Computed values

| Formula | Space group | Case | Theory | Remark | Result |
|---|---|---|---|---|---|
| YMg11Cu | C2/m | - | DFT (r2SCAN) | - | resistivity times mean free path along worst axis 21.4 ×10⁻¹⁶ Ω m² |
| Ba3SiO5 | I4/mcm | P on Si's site, in the growth that favours it most | r2SCAN with HSE06 band edges | further charges may be stable | formation energy with Fermi level at valence band top (charge +1) -2.99 eV |
| CsBiSeS | R3m, no. 160 | - | r2SCAN+rVV10 | - | mean Bader basin volume (Cs) 36.7 Å³; mean Bader basin volume (Bi) 23.4 Å³; mean Bader basin volume (Se) 35.5 Å³; mean Bader basin volume (S) 31.6 Å³ |
| YAgW2O8 | C2/m, no. 12 | - | DFT (r2SCAN) | - | computed least direct gap with spin-orbit coupling 3.26 eV |